DFT results

We ran r²SCAN on Ti3Rh4As4 (Pm) and found that its formation energy relative to the convex hull is 123 meV per atom, its cohesive energy per atom is 5.11 eV/atom, its DOS at the Fermi level is 0.84 per eV per atom, its bare Sommerfeld coefficient is 21.7 mJ/(mol K²) and its mass density is 8.03 g/cm³.

When tetragonal Sr-Mg-Cu-Ga compound Sr2MgCu4Ga3 (P-4m2) is calculated with r²SCAN, the formation energy relative to the convex hull is 78 meV per atom, the cohesive energy per atom is 3.19 eV/atom, the DOS at the Fermi level is 0.53 per eV per atom, the bare Sommerfeld coefficient is 12.4 mJ/(mol K²) and the mass density is 5.66 g/cm³.

When tetragonal Pd-Sn-Bi compound Pd5SnBi (P4/mmm) is calculated with r²SCAN, the formation energy relative to the convex hull is 34 meV per atom, the cohesive energy per atom is 4.09 eV/atom, the DOS at the Fermi level is 0.30 per eV per atom, the bare Sommerfeld coefficient is 4.90 mJ/(mol K²), the mass density is 11.33 g/cm³ and the formation enthalpy with spin-orbit coupling is -0.340 eV/atom.

We ran r²SCAN on Sr2FeGa3 (P63/mmc) and found that its formation energy relative to the convex hull is 192 meV per atom, its cohesive energy per atom is 3.07 eV/atom, its DOS at the Fermi level is 0.32 per eV per atom, its bare Sommerfeld coefficient is 4.50 mJ/(mol K²) and its mass density is 5.40 g/cm³.

We ran r²SCAN on Ca2Mg3Pd4 (Cmce) and found that its formation energy relative to the convex hull is 61 meV per atom, its cohesive energy per atom is 3.48 eV/atom, its DOS at the Fermi level is 0.33 per eV per atom, its bare Sommerfeld coefficient is 6.93 mJ/(mol K²) and its mass density is 5.41 g/cm³.

When NaCdZnF6 (P42nm) is calculated with r²SCAN, the formation energy relative to the convex hull is 42 meV per atom, the cohesive energy per atom is 3.33 eV/atom, the DOS at the Fermi level is 0.29 per eV per atom, the bare Sommerfeld coefficient is 6.12 mJ/(mol K²) and the mass density is 4.37 g/cm³.

We ran r²SCAN on monoclinic nickel platinum germanide (Ni8Pt2Ge) (C2/m) and found that its formation energy relative to the convex hull is 39 meV per atom, its cohesive energy per atom is 4.88 eV/atom, its DOS at the Fermi level is 1.00 per eV per atom, its bare Sommerfeld coefficient is 26.0 mJ/(mol K²), its mass density is 12.04 g/cm³ and its formation enthalpy with spin-orbit coupling is -0.110 eV/atom.

When hexagonal Ti4AuC2S (P-6m2) is calculated with r²SCAN, the formation energy relative to the convex hull is 24 meV per atom, the cohesive energy per atom is 6.11 eV/atom, the DOS at the Fermi level is 0.59 per eV per atom, the bare Sommerfeld coefficient is 11.12 mJ/(mol K²), the mass density is 7.00 g/cm³ and the formation enthalpy with spin-orbit coupling is -1.079 eV/atom.

When TiMn4Ga (C2/m) is calculated with r²SCAN, the formation energy relative to the convex hull is 36 meV per atom, the cohesive energy per atom is 3.56 eV/atom, the DOS at the Fermi level is 0.74 per eV per atom, the bare Sommerfeld coefficient is 10.50 mJ/(mol K²) and the mass density is 6.40 g/cm³.

When orthorhombic silver copper iridium oxide (AgCuIrO4) (Imma) is calculated with r2SCAN+U, the formation energy relative to the convex hull is 48 meV per atom, the DOS at the Fermi level is 0.34 per eV per atom, the bare Sommerfeld coefficient is 5.67 mJ/(mol K²), the mass density is 8.24 g/cm³ and the formation enthalpy with spin-orbit coupling is -0.718 eV/atom.

When hexagonal Y-Hf-Pd-Al compound YHfPd4Al2 (P-6m2) is calculated with r²SCAN, the formation energy relative to the convex hull is 11 meV per atom, the cohesive energy per atom is 5.15 eV/atom, the DOS at the Fermi level is 0.59 per eV per atom, the bare Sommerfeld coefficient is 11.20 mJ/(mol K²), the mass density is 8.72 g/cm³ and the formation enthalpy with spin-orbit coupling is -0.889 eV/atom.

We ran r2SCAN+rVV10 on trigonal LaSiBr (P-3m1) and found that its formation energy relative to the convex hull is 0.0 meV per atom, its cohesive energy per atom is 5.00 eV/atom, its DOS at the Fermi level is 0.28 per eV per atom, its bare Sommerfeld coefficient is 1.98 mJ/(mol K²) and its mass density is 4.97 g/cm³.

When hexagonal Y-Rh-Bi compound Y6RhBi2 (P-62m) is calculated with r2SCAN+rVV10, the formation energy relative to the convex hull is 6 meV per atom, the cohesive energy per atom is 4.86 eV/atom, the DOS at the Fermi level is 0.51 per eV per atom, the bare Sommerfeld coefficient is 10.80 mJ/(mol K²), the mass density is 6.96 g/cm³ and the formation enthalpy with spin-orbit coupling is -0.738 eV/atom.

When orthorhombic Fe-Rh-Ir compound Fe6Rh5Ir (Immm) is calculated with r²SCAN, the formation energy relative to the convex hull is 7 meV per atom, the cohesive energy per atom is 5.42 eV/atom, the DOS at the Fermi level is 0.84 per eV per atom, the bare Sommerfeld coefficient is 23.9 mJ/(mol K²), the mass density is 10.73 g/cm³ and the formation enthalpy with spin-orbit coupling is -0.219 eV/atom.

We ran r2SCAN+U on tetragonal copper platinum tantalum oxide (CuPtTaO6) (P4_2nm) and found that its formation energy relative to the convex hull is 81 meV per atom, its DOS at the Fermi level is 0.27 per eV per atom, its bare Sommerfeld coefficient is 5.67 mJ/(mol K²), its mass density is 9.05 g/cm³ and its formation enthalpy with spin-orbit coupling is -1.600 eV/atom.

We ran r²SCAN on cubic Gd-Cr-Al compound GdCr2Al20 (Fd-3m) and found that its formation energy relative to the convex hull is 3 meV per atom, its cohesive energy per atom is 3.75 eV/atom, its DOS at the Fermi level is 0.42 per eV per atom, its bare Sommerfeld coefficient is 22.5 mJ/(mol K²) and its mass density is 3.60 g/cm³.

We ran r²SCAN on tetragonal Y-Cu-Au-Al compound Y2CuAuAl6 (P4mm) and found that its formation energy relative to the convex hull is 1 meV per atom, its cohesive energy per atom is 4.28 eV/atom, its DOS at the Fermi level is 0.25 per eV per atom, its bare Sommerfeld coefficient is 5.8 mJ/(mol K²), its mass density is 5.31 g/cm³ and its formation enthalpy with spin-orbit coupling is -0.578 eV/atom.

When orthorhombic yttrium rhodium boride (YRhB4) (Pbam) is calculated with r²SCAN, the formation energy relative to the convex hull is 7 meV per atom, the cohesive energy per atom is 6.39 eV/atom, the DOS at the Fermi level is 0.22 per eV per atom, the bare Sommerfeld coefficient is 3.06 mJ/(mol K²) and the mass density is 6.38 g/cm³.

When YIr2In7 (I4/mmm) is calculated with r²SCAN, the formation energy relative to the convex hull is 12 meV per atom, the cohesive energy per atom is 3.93 eV/atom, the DOS at the Fermi level is 0.47 per eV per atom, the bare Sommerfeld coefficient is 11.1 mJ/(mol K²), the mass density is 9.38 g/cm³ and the formation enthalpy with spin-orbit coupling is -0.408 eV/atom.

We ran r²SCAN on tetragonal lanthanum copper arsenide (LaCuAs2) (I4/mmm) and found that its formation energy relative to the convex hull is 7 meV per atom, its cohesive energy per atom is 4.38 eV/atom, its DOS at the Fermi level is 0.22 per eV per atom, its bare Sommerfeld coefficient is 2.08 mJ/(mol K²) and its mass density is 7.02 g/cm³.

When cubic Ti-V-W-Mo compound TiVWMo (F-43m) is calculated with r²SCAN, the formation energy relative to the convex hull is 30 meV per atom, the cohesive energy per atom is 5.81 eV/atom, the DOS at the Fermi level is 0.81 per eV per atom, the bare Sommerfeld coefficient is 7.64 mJ/(mol K²), the mass density is 10.22 g/cm³ and the formation enthalpy with spin-orbit coupling is -0.065 eV/atom.

We ran r²SCAN on HfPdZn2 (F-43m) and found that its formation energy relative to the convex hull is 42 meV per atom, its cohesive energy per atom is 3.79 eV/atom, its DOS at the Fermi level is 0.37 per eV per atom, its bare Sommerfeld coefficient is 3.48 mJ/(mol K²), its mass density is 10.94 g/cm³ and its formation enthalpy with spin-orbit coupling is -0.433 eV/atom.

We ran r²SCAN on orthorhombic Zr3NiIr2Ga2Al (Amm2) and found that its formation energy relative to the convex hull is 9 meV per atom, its cohesive energy per atom is 5.91 eV/atom, its DOS at the Fermi level is 0.42 per eV per atom, its bare Sommerfeld coefficient is 8.91 mJ/(mol K²), its mass density is 9.76 g/cm³ and its formation enthalpy with spin-orbit coupling is -0.880 eV/atom.

We ran r2SCAN+rVV10 on orthorhombic lanthanum thorium selenide (LaTh3Se4) (Cmmm) and found that its formation energy relative to the convex hull is 14 meV per atom, its cohesive energy per atom is 6.13 eV/atom, its DOS at the Fermi level is 0.61 per eV per atom, its bare Sommerfeld coefficient is 11.44 mJ/(mol K²), its mass density is 9.05 g/cm³ and its formation enthalpy with spin-orbit coupling is -1.855 eV/atom.